When ZrTeS [P3̄m1] (temperature: 300) is calculated with Boltzmann equation in r2SCAN+rVV10, the mean phonon Γ/ω (r2SCAN+vdW, 300 K) is 2.8 % and the off-diagonal fraction κ_OD/κ_L at 300 K (BTE, r2SCAN) is 1.10 %.